First-principles data

Task: estimate the PBEsol+SOC result for tetragonal Ba3Ti2S6 [No. 139].
Answer: density of states within about 0.4 eV of the Fermi energy 0.619 states/eV per atom, maximum site-projected spin moment 0.116 μ_B and maximum absolute local orbital moment 0.005 μ_B

Q: What does SCAN give for Ag substituting for Pd in ScPd [Pm-3m] (12.5% Ag) (remark: doubtful)?
A: The density of states within about 0.4 eV of the Fermi energy is 0.587 states/eV per atom.